Sc2Mg2Ti (space group I4/mmm) by r2SCAN meta-GGA => net moment per formula unit 0.00 μB
thallium iodide (TlI3) (space group C2/m, monoclinic) by r²SCAN+rVV10 => net moment 0.00 μB per formula unit
barium nickel fluoride (BaNiF4) (space group Cmc21, orthorhombic) by r2SCAN meta-GGA => magnetic moment 0.00 μB per formula unit
mercury tungsten oxide (HgWO4) (space group C2/c, monoclinic) by r²SCAN+rVV10 => total spin moment 0.00 μB per formula unit
G-phase Al12Mn by r2SCAN meta-GGA => magnetic moment 0.00 μB per formula unit
orthorhombic FeLuO3 (space group Pnma, orthorhombic) by RPBE (remark: in its own antiferromagnetic order) => magnetic moment per formula unit 0.00 μB
intermetallic Y2Os (space group I4/mcm, tetragonal) by r2SCAN meta-GGA => total magnetic moment 0.00 μB per formula unit
Co2K2P2O9 (space group P-1, triclinic) by PBE+U => net moment 0.00 μB per formula unit
BeZn7Si4O16 (space group P2, monoclinic) by r2SCAN meta-GGA => net magnetic moment per formula unit 0.00 μB
strontium titanium niobium oxide (Sr2Ti3Nb4O18) (space group P21/c, monoclinic) by r2SCAN meta-GGA => total spin moment 0.00 μB/formula unit
Ag2SO3 (space group P21/c, monoclinic) by r²SCAN+rVV10 => magnetic moment per formula unit 0.00 μB
sodium titanium chromium selenide (Na2TiCrSe4) (space group P2/m, monoclinic) by LAK => net magnetic moment per formula unit 4.0 μB
ScLuTi2O6 (space group P-3m1) by DFT (PBE) (remark: another spin order may be lower) => net moment 0.59 μB/formula unit
Rh4CoPtAl6 (space group P4/mmm) by WC => magnetic moment 0.14 μB per formula unit
Mn3Al2Sn (space group P-3m1) by SCAN (remark: another spin order may be lower) => net moment 9.66 μB/formula unit
Zr2ScCS2 (space group P63mc, hexagonal) by DFT (PBEsol) => total spin moment 0.00 μB/formula unit